{"compound": "tetragonal Au1 In1 Mg1", "space_group": "P42/mmc, no. 131", "method": "r²SCAN", "mass density [g cm⁻³]": 8.28, "formation energy with respect to competing phases [meV atom⁻¹]": 30, "crystal binding energy relative to isolated atoms [eV per atom]": 2.94, "density of states at the Fermi level [per eV per atom]": 0.39}
{"compound": "BTeOF7", "space_group": "P-1", "method": "r2SCAN+D4", "mass density [g cm⁻³]": 3.49, "formation energy with respect to competing phases [meV atom⁻¹]": 10}
{"compound": "tetragonal K1 Ni1 O2", "space_group": "I-42d, no. 122", "method": "r²SCAN", "mass density [g cm⁻³]": 3.66, "crystal binding energy relative to isolated atoms [eV per atom]": 4.07}
{"compound": "rhombohedral B1 Cl2 O3 Rb1 Zn2", "space_group": "R32, no. 155", "method": "r2SCAN+rVV10", "mass density [g cm⁻³]": 3.00, "formation energy with respect to competing phases [meV atom⁻¹]": 22, "crystal binding energy relative to isolated atoms [eV per atom]": 4.47}